DFT results

Within GGA-PBE, InBi (space group P4/nmm) is found to have a unit cell volume (4 atoms) of 125.2 Å³ and a volume per atom of 31.30 Å³.
GeF4 (space group C2/c) was studied in PET-OMAD-S+D3(BJ) (machine-learned potential), where its unit cell volume equals 300.0 Å³ and its number of atoms in the cell equals 20.
YPd5Al4 (space group P4/mmm) was studied in r2SCAN+SOC, where its unit cell volume (10 atoms) equals 154.5 Å³.
Within r²SCAN, La2Pd3CuSb4 (space group P-4m2) is found to have a unit cell volume (10 atoms) of 227.4 Å³ and a volume per atom of 22.74 Å³.
Within r²SCAN, ZrZnAg intermetallic (space group P4/nmm) is found to have a unit cell volume (Z = 2) of 108.9 Å³.
iron gallium germanide (Fe9Ga2Ge) (space group I4/mmm) was studied in GGA-PBE, where its unit cell volume (24 atoms) equals 288.1 Å³.
Within TM, USiS (space group P4/nmm) is found to have a unit cell volume (Z = 2) of 109.2 Å³.
Within MACE-MPA-0 (machine-learned potential), Hf3Mn2In (space group Cmmm) is found to have a unit cell volume of 214.8 Å³, a number of formula units Z of 2 and a volume per atom of 17.90 Å³.
Sr16BiSc7W8O48 (space group P-1) was studied in r2SCAN+U, where its unit cell volume (80 atoms) equals 1054 Å³.
Within r2SCAN+SOC, ScGeS (space group P4/nmm) is found to have a unit cell volume (6 atoms) of 109.0 Å³ and a volume per atom of 18.17 Å³.
Within r2SCAN+D3(BJ), C5H8Cl8Ta2O5 (space group P21/c) is found to have a unit cell volume of 1773 Å³, a number of formula units Z of 4 and a volume per atom of 15.83 Å³.
Within r2SCAN+rVV10, Ta2MoO8 (space group Cmm2) is found to have a unit cell volume of 258.7 Å³ and a number of formula units Z of 2.